* CdCl2-type cobalt(II) chloride: LDA unit cell volume (hexagonal axes) 164.6 Å³, number of atoms in the cell 9
* GaAl3BN5 (Cm): PET-OMat-S (machine-learned potential) unit cell volume 196.8 Å³, number of atoms in the cell 20, volume per atom 9.841 Å³
* Sn2InS4 (Cmmm): r2SCAN+rVV10 unit cell volume (14 atoms) 332.8 Å³
* MgCaSrAsP (Cmc21): r2SCAN+rVV10 unit cell volume 513.0 Å³, number of atoms in the cell 20
* GaSrGe (P-6m2): r2SCAN unit cell volume 149.7 Å³, number of formula units Z 2
* Mo3Au (Pm-3n): LAK unit cell volume 132.0 Å³, number of atoms in the cell 8, volume per atom 16.50 Å³
* pyrochlore dysprosium titanate: r2SCAN unit cell volume (Z = 8) 1026 Å³
* MoSb (P4/nmm): r2SCAN+rVV10 unit cell volume 83.92 Å³, number of atoms in the cell 4
* CeLa3Rb4Se8 (R-3m): r2SCAN+rVV10 unit cell volume (hexagonal axes) 1606 Å³, number of atoms in the cell 48
* Cu23Y6 (Fm-3m): r2SCAN unit cell volume 1755 Å³, number of atoms in the cell 116, volume per atom 15.13 Å³
* 3R-niobium disulfide: HSE06+D3(BJ) unit cell volume (hexagonal axes, 9 atoms) 162.8 Å³, volume per atom 18.09 Å³
* Zn4HgCdTe6 (P3m1): PET-OMat-S+D3(BJ) (machine-learned potential) unit cell volume (Z = 1) 364.4 Å³
* TiMg8Si3Se16 (Pm): PBEsol unit cell volume 650.8 Å³, number of formula units Z 1
* antiperovskite Rb3AuO (Pm-3m): PBE unit cell volume 181.3 Å³, number of atoms in the cell 5
* Si2GeO6 (Ima2): PBEsol unit cell volume 497.8 Å³, number of formula units Z 4
* Zn4Be4S7Se (P3m1): PBE unit cell volume (16 atoms) 283.1 Å³